Calculated properties

Compound & Symmetry & Functional & Result \\
\hline
Sn$_{2}$TiPtS$_{4}$Te$_{4}$ & Cm & optPBE-vdW & cell volume V 660.7 Å³; number of atoms in the cell 24 \\
LuCuSSe & P3m1 & r²SCAN & cell volume V (Z = 1) 84.08 Å³ \\
orthorhombic platinum silicide & - & PET-OMat-S (machine-learned potential) & cell volume V 122.5 Å³; number of atoms in the cell 8 \\
type-VIII clathrate silicon & - & LDA & cell volume V 997.2 Å³; number of atoms in the cell 46 \\